Simulation summary

Formula	Space group	Method	Result
C6H15BrN3NaO3	P31c	r2SCAN+rVV10 and r2SCAN	maximum longitudinal piezoelectric modulus e 0.02 C/m2; largest longitudinal piezoelectric modulus d 1.3 pC/N; largest shear piezoelectric strain coefficient 3.3 pC/N; abs(d_h) 0.2 pC/N; effective g_33 along the optimum direction 36.0 mV m/N; largest squared thickness coupling factor 0.0 %
Rb2TiSi6O15	Cc	r²SCAN	maximum longitudinal piezoelectric modulus e 0.18 C/m2; largest longitudinal piezoelectric modulus d 2.2 pC/N; abs(d_h) 3.1 pC/N; effective g_33 along the optimum direction 32.9 mV m/N; largest squared thickness coupling factor 0.5 %; largest thin-film piezoelectric coefficient e_31,f 0.18 C/m2
NiCuP2O7	C2	r2SCAN+U and HSE06	maximum longitudinal piezoelectric modulus e 1.24 C/m2; largest longitudinal piezoelectric modulus d 9.1 pC/N; largest shear piezoelectric strain coefficient 23.9 pC/N; abs(d_h) 1.0 pC/N; effective g_33 along the optimum direction 69.7 mV m/N; largest squared thickness coupling factor 6.2 %
Ag2BaSiSe2S2	C2	r2SCAN+rVV10 and r2SCAN	maximum longitudinal piezoelectric modulus e 0.21 C/m2; largest longitudinal piezoelectric modulus d 4.7 pC/N; largest shear piezoelectric strain coefficient 12.0 pC/N; abs(d_h) 2.1 pC/N; effective g_33 along the optimum direction 44.8 mV m/N; largest squared thickness coupling factor 0.5 %
Al3InP4	P-43m	r²SCAN	maximum longitudinal piezoelectric modulus e 0.02 C/m2; largest longitudinal piezoelectric modulus d 0.1 pC/N; largest shear piezoelectric strain coefficient 0.2 pC/N; abs(d_h) 0.0 pC/N; effective g_33 along the optimum direction 1.5 mV m/N; largest squared thickness coupling factor 0.0 %
lithium orthothiophosphate	Pmn2_1	r²SCAN	maximum longitudinal piezoelectric modulus e 0.29 C/m2; largest longitudinal piezoelectric modulus d 8.4 pC/N; largest shear piezoelectric strain coefficient 12.6 pC/N; abs(d_h) 1.1 pC/N; effective g_33 along the optimum direction 139 mV m/N; largest squared thickness coupling factor 2.4 %
Be2Nd2SiO7	P-42_1m	r²SCAN	maximum longitudinal piezoelectric modulus e 0.46 C/m2; largest longitudinal piezoelectric modulus d 2.6 pC/N; largest shear piezoelectric strain coefficient 4.7 pC/N; abs(d_h) 0.0 pC/N; effective g_33 along the optimum direction 27.9 mV m/N; largest squared thickness coupling factor 0.8 %
VAlAsO6	P4_2nm	r2SCAN+U and HSE06	maximum longitudinal piezoelectric modulus e 0.29 C/m2; largest longitudinal piezoelectric modulus d 0.8 pC/N; largest shear piezoelectric strain coefficient 2.0 pC/N; abs(d_h) 0.0 pC/N; effective g_33 along the optimum direction 5.4 mV m/N; largest squared thickness coupling factor 0.1 %
ullmannite-type IrBiTe	-	r²SCAN	maximum longitudinal piezoelectric modulus e 0.16 C/m2; largest longitudinal piezoelectric modulus d 1.2 pC/N; largest shear piezoelectric strain coefficient 2.1 pC/N; abs(d_h) 0.0 pC/N; effective g_33 along the optimum direction 4.4 mV m/N; largest squared thickness coupling factor 0.0 %
Ge3N4	P31c	r²SCAN	maximum longitudinal piezoelectric modulus e 0.16 C/m2; largest longitudinal piezoelectric modulus d 0.5 pC/N; largest shear piezoelectric strain coefficient 0.8 pC/N; abs(d_h) 0.3 pC/N; effective g_33 along the optimum direction 6.3 mV m/N; largest squared thickness coupling factor 0.1 %
W2ZnCuO8	P1	r2SCAN and HSE06	maximum longitudinal piezoelectric modulus e 1.65 C/m2; largest longitudinal piezoelectric modulus d 25.5 pC/N; largest shear piezoelectric strain coefficient 30.3 pC/N; abs(d_h) 14.6 pC/N; effective g_33 along the optimum direction 144 mV m/N; largest squared thickness coupling factor 15.6 %